DFT results

When trifluorosulfonium tetrafluoroborate ((SF3)(BF4)) (No. 62) is calculated with HSE06+D3, the unit cell volume is 492.1 Å³, the number of formula units Z is 4 and the volume per atom is 13.67 Å³.
When TaScN2 (No. 194) is calculated with PET-OMat-S (machine-learned potential), the volume of the conventional unit cell is 87.08 Å³ and the number of atoms in the cell is 8.
When Cd2Hg2MgS5 (No. 44) is calculated with SCAN+rVV10, the unit cell volume (20 atoms) is 492.3 Å³ and the volume per atom is 24.61 Å³.
We ran HSE06+D3 on Cd2Al2Se5 (P-3m1) and found that its unit cell volume (Z = 1) is 220.5 Å³.
When Bi4Au3Gd3 (No. 220) is calculated with DFT (r2SCAN), the unit-cell volume (Z = 4) is 1050 Å³.
We ran r2SCAN+rVV10 on Cu3Ni2 (No. 12) and found that its cell volume V (Z = 2) is 108.4 Å³ and its volume per atom is 10.84 Å³.
We ran DFT (r2SCAN) on Zn4P6ON12 (I-43m) and found that its volume of the unit cell (Z = 2) is 516.6 Å³ and its volume per atom is 11.23 Å³.
When Ti2TaAl9 (Fmmm) is calculated with EAM (force field) (remark: doubtful: it relaxed to a cell whose proportions differ from the given one's by over 8%), the cell volume V (48 atoms) is 808.1 Å³.
We ran DFT (r2SCAN) on silver copper sulfide (AgCuS) (No. 63) and found that its unit cell volume is 219.8 Å³, its number of formula units Z is 4 and its volume per atom is 18.32 Å³.
We ran hybrid DFT (HSE06) on Ga3LiO2N2 (No. 26) and found that its unit cell volume (Z = 2) is 177.4 Å³ and its volume per atom is 11.09 Å³.
When C9H4MnN2O4 (No. 14) is calculated with r2SCAN+rVV10, the volume of the conventional unit cell is 792.8 Å³, the number of formula units Z is 4 and the volume per atom is 9.910 Å³.
We ran r2SCAN+U on LiFeMoO4Cl (P21/m) and found that its volume of the conventional unit cell is 246.9 Å³, its number of atoms in the cell is 16 and its volume per atom is 15.43 Å³.